DFT results

We ran r2SCAN on InAu$_2$BaGe (space group P4/nmm) and found that its interband ε2 (0.5 eV) is 52, its interband ε2 (0.75 eV) is 33, its interband ε2 (1 eV) is 22, its interband ε2 (1.25 eV) is 16, its interband ε2 (1.5 eV) is 16 and its interband ε2 (2 eV) is 19.
When SnGaPt (space group F-43m) is calculated with r2SCAN, the interband ε2 (0.5 eV) is 33, the interband ε2 (0.75 eV) is 22, the interband ε2 (1 eV) is 17, the interband ε2 (1.25 eV) is 15, the interband ε2 (1.5 eV) is 14 and the interband ε2 (2 eV) is 12.